Calculated properties

rVV10 run on orthorhombic LaBrI2 (space group Cmcm, #63), isolated sheet, 2 layers finished: cleaving energy = 0.29 J/m²
HSE06 + SOC run on Rb2BeF4 (space group Pnma), electrons finished: peak τ-scaled power factor σS²/τ at 300 K = 3.0 ×10¹⁰ W/(m K² s), peak τ-scaled power factor σS²/τ at 600 K = 8.3 ×10¹⁰ W/(m K² s), peak τ-scaled power factor σS²/τ at 900 K = 15 ×10¹⁰ W/(m K² s)
r2SCAN+rVV10 run on ferroelectric orthorhombic HfO2 (100) deposited on orthorhombic MgTi2O5 (110) finished: work of separation (WoS) = 1.58 J/m², d_min (film–substrate) = 1.88 Å, interface dipole Δ = 1.13 eV
r2SCAN run on Mg5In2Al (space group I4/mmm) finished: R at λ = 450 nm = 86 %, R at λ = 550 nm = 87 %, R at λ = 633 nm = 86 %, R at λ = 650 nm = 86 %
r2SCAN run on hexagonal HfCuZn (space group P-62m, #189) finished: cell volume per atom = 15.6 Å³/atom
LDA run on orthorhombic SnBr2 (space group Pnma, #62), +3% uniaxial strain along [001] finished: elastic strain energy = 0.725 meV per atom, uniaxial stress (+ tensile, − compressive) = 0.247 GPa
PBEsol run on hexagonal TaNiSi (space group P-62m, #189) finished: K_0 = 229 GPa
RPBE run on NdNi4Si (space group Cmmm), (110) surface finished: non-dissociative N2 adsorption energy with the RPBE functional = -1.00 eV